DFT results

- IrCoNiSi6 (space group I4mm, #107): MACE-MPA-0 (machine-learned potential) unit cell volume 251.4 Å³, number of atoms in the cell 18, volume per atom 13.97 Å³
- HfTiRe (space group Imma): DFT-r2SCAN unit cell volume 210.8 Å³, number of formula units Z 4
- HfZr3S8 (space group P-4m2): DFT-PBE unit cell volume (12 atoms) 249.1 Å³
- BiTaO4 (space group Cmcm): DFT-PBEsol unit cell volume 421.3 Å³, number of formula units Z 4, volume per atom 17.55 Å³
- Hf2Ti3MoSi4 (space group Pm, #6): DFT-PBEsol unit cell volume 155.5 Å³, number of atoms in the cell 10
- RbHf4Ta2N9 (space group C2/m, #12): DFT-r2SCAN unit cell volume 519.0 Å³, number of atoms in the cell 32
- SnGe4C (space group I-4m2, #119): SOGGA unit cell volume (Z = 2) 242.0 Å³
- MgGa2Te4 (space group P-42m, #111): DFT (LDA) unit cell volume 211.6 Å³, number of formula units Z 1
- Na3La3S3Te2Se (space group Cm, #8): SevenNet-0 (machine-learned potential) unit cell volume 710.9 Å³, number of formula units Z 2, volume per atom 29.62 Å³
- zinc blende tin monocarbide: DFT (LDA) unit cell volume (Z = 4) 123.7 Å³, volume per atom 15.46 Å³
- Ta2W2B (space group Cmcm): DFT-r2SCAN unit cell volume 288.4 Å³, number of atoms in the cell 20, volume per atom 14.42 Å³
- Na4PtO4 (space group I4/m, #87): SevenNet-0 (machine-learned potential) unit cell volume (18 atoms) 259.1 Å³